Computed values

monoclinic Cs3TbTm2Te6 in C2/m was studied in r2SCAN+rVV10, where its unit cell volume (24 atoms) equals 916.3 Å³.
Within r2SCAN+rVV10, cubic TiCo4Pt in F-43m (remark: doubtful) is found to have a unit cell volume of 293.0 Å³, a number of atoms in the cell of 24 and a volume per atom of 12.21 Å³.
Within TM, Ti2N in P-3m1 is found to have a unit cell volume (Z = 1) of 37.00 Å³.
tetragonal TiNb4AlSn2 in I4/mcm was studied in PBEsol, where its unit cell volume (32 atoms) equals 570.9 Å³.
Within LAK, monoclinic Li2MoO3(TeO3) in P2_1/c is found to have a unit cell volume (40 atoms) of 502.0 Å³ and a volume per atom of 12.55 Å³.
orthorhombic Zn2CuAg in Imma was studied in HSE06, where its unit cell volume equals 235.7 Å³ and its number of formula units Z equals 4.
tetragonal Rh5ZnGa4 in P4/mmm was studied in r2SCAN, where its unit cell volume (Z = 1) equals 134.6 Å³.
Within HSE06, rhombohedral NaCuF2 in R-3m is found to have a unit cell volume (hexagonal axes, Z = 3) of 180.5 Å³.